Compound & Space group & System & Method & Remark & Result \\
\hline
Al$_{2}$(CN$_{2}$)$_{3}$ & #167 & phosphorus replacing nitrogen & r2SCAN with HSE06 band edges & further charges may be stable & (4+/2+) CTL above the VBM 0.63 eV; (4+/2+) CTL below the CBM 3.54 eV; (+/0) CTL above the VBM 1.53 eV; (+/0) CTL below the CBM 2.64 eV \\
magnesium silicon phosphide & #33 & silicon-on-phosphorus antisite, Wyckoff site 4a, x = 0.1, y = 0.15, z = 0.4 & r2SCAN with HSE06 band edges & - & (+/0) CTL above the VBM 0.48 eV; (+/0) CTL below the CBM 2.07 eV; (0/-) CTL above the VBM 1.18 eV; (0/-) CTL below the CBM 1.36 eV \\
Li$_{2}$SnSe$_{3}$ & #9 & fluorine replacing selenium, Wyckoff site 4a, x = 0.29, y = 0.42, z = 0.9 & r2SCAN+rVV10 with HSE06 band edges & - & (0/-) CTL above the VBM 1.29 eV; (0/-) CTL below the CBM 0.91 eV \\
ordered Hg$_{0.25}$Cd$_{0.75}$Te & #121 & tellurium-on-cadmium antisite, at (0, 0, 0.5) on the 2b Wyckoff position & HSE06 & - & (2+/+) CTL above the VBM 0.26 eV; (2+/+) CTL below the CBM 0.89 eV; (+/0) CTL above the VBM 0.41 eV; (+/0) CTL below the CBM 0.73 eV \\
zinc-blende CdSe & F-43m & N on Se's site & r2SCAN+rVV10 with HSE06 band edges & further charges may be stable & (0/-) CTL above the VBM 0.12 eV; (0/-) CTL below the CBM 1.40 eV \\
antiferrodistortive strontium titanate & - & complex of magnesium replacing titanium and scandium replacing titanium & r²SCAN & sensitive to the host's soft mode; the perfect host can distort, which the reference lacks; Mg_Ti–Sc_Ti(0) has rearranged away from the named sites; the host may rearrange around Mg_Ti–Sc_Ti(0); Mg_Ti–Sc_Ti(-1) has rearranged away from the named sites; the host may rearrange around Mg_Ti–Sc_Ti(-1) & (0/-) CTL above the VBM -0.09 eV \\
BaGa$_{4}$O$_{7}$ & #31 & silicon replacing gallium, at (0.12, 0.68, 0.5) on the 4b Wyckoff position & HSE06 & - & (+/0) CTL above the VBM 4.55 eV; (+/0) CTL below the CBM 0.03 eV \\
LaTa$_{3}$O$_{9}$ & #12 & zirconium replacing lanthanum & r2SCAN with HSE06 band edges & further charges may be stable & (+/0) CTL above the VBM 3.79 eV; (+/0) CTL below the CBM 0.00 eV \\
orthorhombic iron diselenide & - & interstitial hydrogen & r2SCAN with HSE06 band edges & - & (+/-) CTL above the VBM 1.11 eV; (+/-) CTL below the CBM 0.48 eV \\
orthorhombic Ca2Si & Pnma & Y on Ca's site, site 4c at 0.15 0.25 0.58 & HSE06 & further charges may be stable & (+/0) CTL above the VBM 0.71 eV; (+/0) CTL below the CBM 0.00 eV \\
alpha-quartz silica & #154 & complex of gallium replacing silicon and hafnium replacing silicon & HSE06 & Ga_Si–Hf_Si(+1) has rearranged away from the named sites; Ga_Si–Hf_Si(0) has rearranged away from the named sites; the host may rearrange around Ga_Si–Hf_Si(+1) & (+/0) CTL above the VBM 0.19 eV; (+/0) CTL below the CBM 7.59 eV \\
anatase titanium dioxide & - & magnesium replacing titanium & HSE06 & the host may rearrange around Mg_Ti(+2); the host may rearrange around Mg_Ti(+1) & (2+/+) CTL above the VBM 0.56 eV; (2+/+) CTL below the CBM 3.09 eV \\
Ag$_{2}$HgGeS$_{4}$ & #7 & nitrogen replacing sulfur, Wyckoff site 2a, x = 0.61, y = 0.12, z = 0.99 & r2SCAN with HSE06 band edges & further charges may be stable & (2+/-) CTL above the VBM 0.24 eV; (2+/-) CTL below the CBM 1.29 eV \\
La$_{2}$Zn$_{2}$O$_{5}$ & #62 & zinc self-interstitial & HSE06 & further charges may be stable & (2+/0) CTL above the VBM 2.38 eV; (2+/0) CTL below the CBM 1.02 eV \\
Bi$_{3}$InO$_{6}$ & #148 & tin replacing bismuth & HSE06 & - & (+/-) CTL above the VBM 2.20 eV; (+/-) CTL below the CBM 1.18 eV \\
Mg2Cd2Te3Se & C2 & Ce on Cd's site & r2SCAN+rVV10 with HSE06 band edges & further charges may be stable & (+/0) CTL above the VBM 2.18 eV; (+/0) CTL below the CBM 0.14 eV \\